HSE predicts that NiSn in P63/mmc (-1.5% uniaxial strain along [0001]) has a lowest optical-branch frequency at the BZ center (negative for an imaginary mode) of 136.9 1/cm. SevenNet-0 (machine-learned potential) predicts that TaNbGe in Fmmm (+2% uniaxial strain along [001], other dimensions held) has a lowest optical-branch frequency at the BZ center (negative for an imaginary mode) of 59.21 1/cm. r²SCAN predicts that In3BAs3Sb in Pmm2 has a lowest optical-branch frequency at the BZ center (negative for an imaginary mode) of 33.93 1/cm. SevenNet-0 (machine-learned potential) gives monoclinic AlGa₃N₃As in Cm a lowest optical-branch frequency at the BZ center (negative for an imaginary mode) of 68.36 1/cm. GGA-PBEsol gives WMnNiAl in F-43m a lowest optical-branch frequency at the BZ center (negative for an imaginary mode) of 181.5 1/cm. optPBE-vdW predicts that Ca2YAuO6 in Fm-3m has a lowest optical-branch frequency at the BZ center (negative for an imaginary mode) of -227.0 1/cm. GGA-PBEsol predicts that BaSrLaRuO6 in R3 (-1.5% uniaxial strain along [11-20]) (remark: not the ground state) has a lowest optical-branch frequency at the BZ center (negative for an imaginary mode) of 67.22 1/cm. GGA-PBEsol predicts that BeMgZn2S4 in P-42m (-1.5% biaxial strain in the (100) plane, other dimensions held) has a lowest optical-branch frequency at the BZ center (negative for an imaginary mode) of 87.35 1/cm, a mean clamped-ion dielectric constant of 5.448 and a mean long-wavelength refractive index of 2.334.